Simulation summary

r²SCAN+rVV10 shifted to the HSE06 gap predicts that Y6FeBr10 (P-1, no. 2) has a calculated absorption onset energy minus bandgap of 0.13 eV, a lowest photon energy with direct absorption coefficient α_dir ≥ 10 μm⁻¹ of 2.45 eV, a linear absorption coefficient (direct transitions, 589 nm) of 6.9 per μm and a theoretical maximum power conversion efficiency of a 0.5 μm thick solar cell from direct absorption of 13.5 %. r²SCAN+rVV10 shifted to the HSE06 gap predicts that Rb2CuAlP2 (Ibam, no. 72) has a calculated absorption onset energy minus bandgap of 0.57 eV, a lowest photon energy with direct absorption coefficient α_dir ≥ 10 μm⁻¹ of 2.69 eV, a linear absorption coefficient (direct transitions, 589 nm) of 0.83 per μm and a theoretical maximum power conversion efficiency of a 0.5 μm thick solar cell from direct absorption of 14.9 %. r²SCAN+rVV10 shifted to the HSE06 gap gives TbTmGeI2 (P3m1, no. 156) (remark: 4f levels left out) a calculated absorption onset energy minus bandgap of 0.48 eV, a lowest photon energy with direct absorption coefficient α_dir ≥ 10 μm⁻¹ of 0.99 eV, a linear absorption coefficient (direct transitions, 589 nm) of 29 per μm and a theoretical maximum power conversion efficiency of a 0.5 μm thick solar cell from direct absorption of 9.5 %. r²SCAN shifted to the HSE06 gap gives Li4VTe3O12 (P2, no. 3) a calculated absorption onset energy minus bandgap of 0.26 eV, a lowest photon energy with direct absorption coefficient α_dir ≥ 10 μm⁻¹ of 3.25 eV, a linear absorption coefficient (direct transitions, 589 nm) of 0.00 per μm and a theoretical maximum power conversion efficiency of a 0.5 μm thick solar cell from direct absorption of 5.2 %.